DFT results

crystal & space group & system & theory & remark & electron effective mass m* [m_0] \\
\hline
ZrYO₃ & C2 & - & r²SCAN & - & 2.80 \\
AgLaO₂ & P6₃/mmc & - & r²SCAN & - & 0.83 \\
Sr2AuP & P21/m & - & r²SCAN+rVV10 & - & 0.36 \\
VNiCs₂S₄ & C2/c & - & r²SCAN+rVV10 & - & 11.00 \\
WYN₃ & Pm & - & r²SCAN & - & 0.42 \\
Sn₂CdMgO₆ & Pm & - & GGA-PBEsol & - & 0.26 \\
BiCsSe₂ & R-3m & - & r²SCAN+rVV10 & - & 0.22 \\
Ag₂CeRb₂Te₄ & C2/m & - & r²SCAN+rVV10 & - & 29.00 \\
IrLiTl₂Cl₆ & I4/m & - & HSE & doubtful & 0.76 \\
ZnSrNa₂As₂ & Pmc2₁ & - & r²SCAN & - & 0.10 \\
Ga₃InP₄ & P3m1 & -3% (10-10) biaxial strain, out-of-plane dimension fixed & rev-vdW-DF2 & - & 0.18 \\
BaYLiSe3 & P21/m & - & r²SCAN & - & 0.45 \\
CuC₅NH₃I₄ & P-1 & - & r²SCAN+rVV10 & - & 1.50 \\
SrPt4P6 & C2/c & - & r²SCAN & - & 0.32 \\
FeRbSeS & Immm & - & r²SCAN+rVV10 & - & 6.50 \\
Al₆NP₄As & P3m1 & - & GGA-PBEsol & doubtful: the gap is so narrow that the bands may be inverted & 0.20 \\